[r²SCAN] NiPd3Cu2 (space group P4/mmm): density = 10.63 g/cm³, energy above competing phases = 19 meV/atom, cohesive energy = 4.19 eV/atom, states at Fermi level = 0.58 per eV per atom
[r²SCAN+rVV10] amorphous Al68Mg23B9 oxynitride with 9% N (remark: a learned potential made the glass): density = 2.960 g/cm³, Young's modulus = 138.241 GPa, mean coordination of the cations = 4.340, mean bond length = 1.835 Å, formation energy = -2.912 eV/atom
[r²SCAN] Au₂Ta (space group I4/mmm, no. 139): density = 18.15 g/cm³, energy above competing phases = 7 meV/atom, cohesive energy = 5.03 eV/atom, states at Fermi level = 0.43 per eV per atom
[r²SCAN+rVV10] WCr₂Se₅ (space group C2/m, no. 12): density = 6.84 g/cm³, energy above competing phases = 109 meV/atom, cohesive energy = 4.32 eV/atom, states at Fermi level = 0.15 per eV per atom
[r²SCAN+rVV10] Mg₅SiP₂ (space group Pmmn, no. 59): density = 2.04 g/cm³, energy above competing phases = 31 meV/atom, cohesive energy = 3.18 eV/atom
[r²SCAN+rVV10] amorphous Hf₁₉.₅La₁₃.₁Si₂.₈O₆₄.₅ (remark: a learned potential made the glass): density = 7.636 g/cm³, Young's modulus = 109.093 GPa, mean coordination of the cations = 6.428, mean bond length = 2.246 Å, formation energy = -3.713 eV/atom
[r²SCAN+rVV10] ZrAu₂PtO₅ (space group Pmn2₁, no. 31): density = 10.24 g/cm³, energy above competing phases = 89 meV/atom, cohesive energy = 5.21 eV/atom, states at Fermi level = 0.12 per eV per atom
[r²SCAN] Ga₁₆Ir₇Ti₆ (space group Fm3̄m, no. 225): density = 10.2 g/cm³
[r²SCAN] Ti3Mn2In (space group P4/mmm): density = 6.78 g/cm³, cohesive energy = 3.98 eV/atom, states at Fermi level = 0.39 per eV per atom
[r²SCAN] Zn₅Ca (space group P6/mmm, no. 191): density = 5.98 g/cm³, energy above competing phases = -20 meV/atom, cohesive energy = 1.83 eV/atom, states at Fermi level = 0.31 per eV per atom
[r²SCAN] Ti3Si (space group I4/mmm): density = 4.563 g/cm³, mean distance to the nearest neighbour = 2.715 Å, lattice constant a = 3.840 Å, lattice constant c = 8.477 Å, mean distance from the Si site to its 12 nearest neighbours = 2.811 Å
[r²SCAN] amorphous W70N30 (remark: a learned potential made the glass): density = 16.2 g/cm³